Task: estimate the r2SCAN+U result for LiCr7O8 (Immm).
Answer: volume of the conventional unit cell 369.3 Å³ and number of atoms in the cell 32